DFT results

Crystal	Space group	Functional	Remark	Magnetic moment [μB/formula unit]
EuF2	Fm-3m	DFT-r2SCAN	the magnetic order is undecided	7.00